First-principles data

Crystal  Functional  Work of separation [J/m²]  Shortest distance across [Å]  Interface dipole [eV]
cubic HfO2(111) with an YPO4(100) overlayer  r2SCAN+rVV10  1.48  2.12  0.324